With DFT (r2SCAN), we obtain for Hf2N2O (space group I4/mmm, No. 139) a cell volume of 171.5 Å³ and a number of atoms in the cell of 10.
With MACE-MPA-0 (machine-learned potential), we obtain for Ti5Cu3 (space group Im-3m) a cell volume V of 237.4 Å³ and a number of formula units Z of 2.
Calculations on Sc3In2N5 (space group Immm, No. 71) with PET-OMat-S (machine-learned potential) yield a unit cell volume of 242.7 Å³ and a number of formula units Z of 2.
With r2SCAN+rVV10, we obtain for InZrSbO6 (space group P21/c, No. 14) a unit-cell volume (Z = 4) of 437.0 Å³.
Calculations on Sn3CuAu2 (space group R-3c, No. 167) with DFT (PBEsol) yield a cell volume (hexagonal axes, 36 atoms) of 764.4 Å³.
Calculations on Tc2Al (space group I4/mmm, No. 139) with DFT (r2SCAN) yield a volume of the unit cell of 83.46 Å³ and a number of formula units Z of 2.
Calculations on WMoGe2Si2 (space group P4mm, No. 99) with MACE-MPA-0 (machine-learned potential) yield a volume of the unit cell of 86.67 Å³, a number of formula units Z of 1 and a volume per atom of 14.44 Å³.
Calculations on B2Cl3I3 (space group P-6) with r2SCAN+D3(BJ) yield a unit cell volume (8 atoms) of 280.3 Å³.